Calculated properties

| Crystal | Space group | System | Theory | Relative contribution of polar optical phonons to electron scattering in the pure crystal at 600 K [%] | Polar optical phonon scattering rate of electrons in the pure crystal at 600 K [per ps] | σ (AMSET, ne = 10¹⁹ cm⁻³, T = 600 K) [S/cm] | Seebeck coefficient calculated with AMSET at 600 K and an electron concentration of 10¹⁹ cm⁻³ [μV/K] |
|---|---|---|---|---|---|---|---|
| PoSe2 | P-3m1 | temperature: 600, bands: hse06, carriers: electrons, doping: 19 | AMSET without the carriers' screening of phonons (r²SCAN's bands fitted to HSE06's, with spin-orbit coupling) | 91 | 97.4 | 176 | -106 |
| AlSbTe | Pnma | temperature: 600, bands: hse06, carriers: electrons, doping: 19 | AMSET without the carriers' screening of phonons (r²SCAN's bands fitted to HSE06's, with spin-orbit coupling) | 62 | 44.7 | 63 | -427 |